DFT results

Within r2SCAN, Ba(SCN)Cl (P21/m) is found to have an electrons per atom (filled shells, S 3p) of 4.4, a band centre from the valence band top (filled shells, S 3p) of -1.95 eV, an electrons per atom (filled shells, Cl 3p) of 5.8 and a band centre from the valence band top (filled shells, Cl 3p) of -1.82 eV.
Within r²SCAN+U, Cu2(PO4)(OH) (P21/c) is found to have an electrons per atom (filled shells, Cu 3d) of 9.2, a band centre from the valence band top (filled shells, Cu 3d) of -3.28 eV, an electrons per atom (filled shells, H 1s) of 0.3, a band centre from the valence band top (filled shells, H 1s) of -6.62 eV, an electrons per atom (filled shells, P 3p) of 1.1 and a band centre from the valence band top (filled shells, P 3p) of -5.33 eV.